DFT results

- Ti2Ge3C5 (R3m, #160): DFT (r2SCAN) unit cell volume (hexagonal axes) 372.1 Å³, number of formula units Z 3, volume per atom 12.40 Å³
- Ba7Bi3S2 (I4/mmm): DFT-PBEsol unit cell volume 1002 Å³, number of atoms in the cell 24